Computed values

Formula  Space group  Functional  Reflectance (λ = 450 nm) [%]  Reflectance (λ = 550 nm) [%]  Reflectance (λ = 633 nm) [%]  Reflectance (λ = 650 nm) [%]
zincblende CoN  -  r2SCAN meta-GGA  62  66  69  69
RhBiSb  P21/c  r2SCAN meta-GGA  57  56  53  53
Hf2CuGa2  C2/m  r2SCAN meta-GGA  41  48  51  52
Y3Sc2Rh3  Cmcm  r2SCAN meta-GGA  49  48  50  52